DFT results

BiLa₂Na₂Cl₅ in I4/mmm was studied in r2SCAN+D3(BJ), where its cell volume (Z = 2) equals 687.8 Å³.

cubic lead titanate was studied in DFT (PBEsol), where its cell volume (Z = 1) equals 60.30 Å³ and its volume per atom equals 12.06 Å³.

rock-salt indium nitride in Fm3̄m was studied in rev-vdW-DF2, where its cell volume (Z = 4) equals 102.7 Å³.

Within r2SCAN meta-GGA, GaAg₆In in P4/mmm is found to have a cell volume of 141.5 Å³ and a number of formula units Z of 1.

Zr5Nb in Pmm2 was studied in PET-OMAD-S (machine-learned potential), where its cell volume (Z = 1) equals 128.4 Å³.

AuFe₄Hf in F4̄3m was studied in DFT-LDA, where its cell volume (24 atoms) equals 301.0 Å³.

Within r2SCAN+D3(BJ), GaTlSSe in P3m1 is found to have a cell volume (4 atoms) of 102.8 Å³.

BaLaZr3Ru2SnS in P4/nmm was studied in r2SCAN meta-GGA, where its cell volume (18 atoms) equals 450.2 Å³.